Task: estimate the r²SCAN result for TaSb2 [I4/mcm].
Answer: V_zz(Ta) -18.0 ×10²¹ V/m², tantalum electric field gradient (EFG) asymmetry parameter 0.00, absolute value of the nuclear quadrupole coupling constant of tantalum 1384 MHz, highest Ta NQR frequency 296 MHz, V_zz(Sb) 11.3 ×10²¹ V/m² and antimony electric field gradient (EFG) asymmetry parameter 0.90

Q: What does PBEsol+D3(BJ) give for SrBaTe2 [R3m]?
A: The single-crystal elastic constant C13 is 27.10 GPa, the single-crystal elastic constant C33 is 75.96 GPa, the single-crystal elastic constant C44 is 28.76 GPa, the ν_VRH is 0.298, the polycrystalline longitudinal elastic wave velocity v_l is 3.451 km s⁻¹ and the transverse sound velocity v_t of the polycrystalline aggregate is 1.852 km s⁻¹.

Q: What does r²SCAN give for Al4NiSrSi2 [P4/mmm]?
A: The ħω_p (intraband, unscreened) is 3.50 eV, the minimum unscreened plasma energy over polarizations is 3.12 eV, the energy of the lowest plasmon mode is 15.21 eV, the solar-weighted absorptance of an optically thick sample is 48 %, the visible light transmittance of a 10 nm film is 18 % and the width of the hyperbolic region is 0.00 eV.

Task: estimate the r²SCAN result for Li3YB2O6 [P2_1/c].
Answer: Li-projected ⟨ω_ph⟩ 434 cm^-1, Y-projected ⟨ω_ph⟩ 190 cm^-1, B-projected ⟨ω_ph⟩ 904 cm^-1 and O-projected ⟨ω_ph⟩ 488 cm^-1

Q: What does r²SCAN with HSE06 band edges give for a Ge-on-Cu antisite defect (GeCu) in wurtzstannite HgCu2GeS4 (in the growth that favours it most) (remark: further charges may be stable)?
A: The formation energy in the +3 charge state with the Fermi level at the valence band maximum is 0.43 eV, the formation energy in the +2 charge state with the Fermi level at the valence band maximum is 0.70 eV and the formation energy in the +1 charge state with the Fermi level at the valence band maximum is 0.91 eV.

Task: estimate the HSE06 result for CuSrK2Cl5 [Cmc2_1].
Answer: computed lowest direct bandgap 4.05 eV and computed band gap in the presence of spin-orbit coupling 4.01 eV

Task: estimate the HSE06 result for Sr2PdUO6 [C2/m].
Answer: computed lowest direct bandgap 2.82 eV, computed band gap in the presence of spin-orbit coupling 2.77 eV and computed minimum direct band gap with spin-orbit coupling 2.77 eV

Q: What does r²SCAN+rVV10 give for Rb5As2Br2 [C2/m]?
A: The bulk modulus B_0 is 12 GPa.